Computed values

r2SCAN run on orthorhombic As1 Ga2 Rh5 (space group Pbam, no. 55) finished: total magnetic moment per atom = 0.0 Bohr magnetons per atom
r2SCAN run on orthorhombic B2 Pt3 Rh3 (space group Cmcm, no. 63) finished: bare Drude plasma energy = 4.73 eV, minimum unscreened plasma energy over polarizations = 3.27 eV, lowest plasmon excitation energy = 23.71 eV, quasi-static Q_LSPR (−ε_1/ε_2) at 633 nm = 0.58, solar absorptivity of the opaque material = 31 %, fraction of daylight transmitted by a 10-nm-thick film = 21 %
r2SCAN run on LaZrO2N (space group Pnma) finished: B_0 = 182 GPa
r2SCAN + spin-orbit coupling run on orthorhombic Ba2 S3 Zn1 (space group Pnma, no. 62), electrons finished: Seebeck coefficient at 300 K and a carrier concentration of 1e+18 cm⁻³ = -443 μV/K, Seebeck coefficient at 300 K and a carrier concentration of 1e+19 cm⁻³ = -250 μV/K, Seebeck coefficient at 300 K and a carrier concentration of 1e+20 cm⁻³ = -92 μV/K, Seebeck coefficient at 300 K and a carrier concentration of 1e+21 cm⁻³ = -28 μV/K